Task: estimate the HSE06+BSE result for Ba3BrCl5 in Amm2.
Answer: n(589 nm) with excitonic effects 1.966

Q: What does HSE06+BSE give for TaYMgPbO<sub>6</sub> in #216?
A: The n(589 nm) with excitonic effects is 2.538.

Task: estimate the HSE06+BSE result for Rb2Li2ThO4 in C2/m (+1.5% biaxial strain in the (010) plane).
Answer: n(589 nm) with excitonic effects 1.911

Q: What does HSE06+BSE give for zinc-blende BP in F-43m (+1% uniaxial strain along [110])?
A: The n(589 nm) with excitonic effects is 3.224.
As measured, unstrained BP (F-43m) has a refractive index of 3.1 (at 589 nm).

Q: What does HSE06+BSE give for MgCaTe<sub>2</sub> in #166 (biaxially strained by -2.4% in the (0001) plane)?
A: The n(589 nm) with excitonic effects is 3.106.

Task: estimate the HSE06+BSE result for Be<sub>2</sub>SSe in #122 (at a pressure of 10 GPa).
Answer: n(589 nm) with excitonic effects 2.503